First-principles data

crystal & symmetry & system & method & hot-electron lifetime at 2 eV (G0W0) [fs] & inelastic mean free path of electrons at 2 eV from one-shot GW [nm] & τ_h at 2 eV (G₀W₀) [fs] & hot-hole inelastic mean free path λ_h at 2 eV from one-shot GW [nm] & inelastic mean free path of electrons at 5 eV from one-shot GW [nm] \\
\hline
MgTa3N4 & P63/mmc & start: r²SCAN & G₀W₀@r2SCAN & 8.7 & 3.8 & 2.9 & 0.6 & 0.8 \\